Computed values

Q: What does AM05 give for Zr4CN3 [No. 47]?
A: The mean atomic volume is 12 Å³ per atom.

Q: What does r²SCAN give for SrV2O6 [C2/c]?
A: The Vzz(Sr) is 2.64 ×10²¹ V/m², the Sr-site field-gradient asymmetry parameter is 0.53, the Sr quadrupolar coupling constant CQ (absolute value) is 19.5 MHz, the highest Sr NQR frequency is 3.17 MHz, the Vzz(V) is -3.15 ×10²¹ V/m² and the V-site field-gradient asymmetry parameter is 0.61.

Task: estimate the r2SCAN+rVV10 result for Ag2Tl2GeTe4 [No. 42].
Answer: average electron effective mass 0.22 m₀

Task: estimate the MACE-MPA-0 (machine-learned potential) result for Ag2SrO2 [P-3m1] (on the lattice of Na2SrO2).
Answer: second-order elastic constant C44 47.90 GPa, isotropic Poisson ratio (VRH) 0.355, longitudinal sound velocity vl (polycrystalline) 4.572 km/s, polycrystalline transverse sound velocity 2.169 km/s and Debye temperature from elastic constants 290.2 K

Task: estimate the r²SCAN result for Rh3TiLa2Ge4 [No. 115].
Answer: energy width ΔE of the hyperbolic window 0.00 eV and absorptive part ε2 of the interband dielectric function averaged from 800 to 2500 nm 33

Q: What does r²SCAN give for Y7Ni2S2 [Imm2]?
A: The average partial charge on yttrium by Bader partitioning is 1.22 e, the average partial charge on nickel by Bader partitioning is -2.60 e and the average partial charge on sulfur by Bader partitioning is -1.66 e.

Task: estimate the r²SCAN result for the (100) surface of Ni3Cu [C2/m] (ending in NiCu over 2 Ni).
Answer: E_vac − EF 4.8 eV

Task: estimate the r2SCAN+U result for FeBiO3 [No. 167].
Answer: average partial charge on bismuth by Bader partitioning 1.96 e, average partial charge on iron by Bader partitioning 1.91 e and average partial charge on oxygen by Bader partitioning -1.29 e

Q: What does r2SCAN+rVV10 with HSE06 band edges give for the Cu vacancy (V_Cu) in SnCuLa3Se7 [No. 173] (growth conditions most conducive to defect formation) (remark: further charges may be stable)?
A: The energy of formation for net charge +1 with the electron chemical potential at the VBM is 1.23 eV, the energy of formation for net charge 0 with the electron chemical potential at the VBM is 1.23 eV and the energy of formation for net charge -1 with the electron chemical potential at the VBM is 1.39 eV.

Task: estimate the r2SCAN with HSE06 band edges result for a N dopant on a C site (N_C) in Al2CS [No. 122] (growth conditions most conducive to defect formation).
Answer: energy of formation for net charge +1 with the electron chemical potential at the VBM -1.44 eV and energy of formation for net charge 0 with the electron chemical potential at the VBM 1.04 eV

Task: estimate the r2SCAN+U result for CuFe2As2O10H2 [No. 2].
Answer: Cu RMS displacement per axis at 0 K 0.043 Å, Fe RMS displacement per axis at 0 K 0.040 Å, H RMS displacement per axis at 0 K 0.136 Å, As RMS displacement per axis at 0 K 0.035 Å and O RMS displacement per axis at 0 K 0.059 Å

Q: What does r²SCAN give for Al2Se2S [No. 44]?
A: The formation energy is -1.1 eV per atom.